Computed values

TiNiIn5 (P4/mmm) by GGA-PBEsol => unit cell volume (7 atoms) 139.5 Å³
Nb2MoAs6 (C222) by GGA-PBEsol => unit cell volume (Z = 2) 297.3 Å³
SbAlO3 (R-3c) by MACE-MPA-0 (machine-learned potential) => unit cell volume (hexagonal axes, 30 atoms) 328.9 Å³
Rb3Au2I (I4/mmm) by r²SCAN => unit cell volume (Z = 2) 545.2 Å³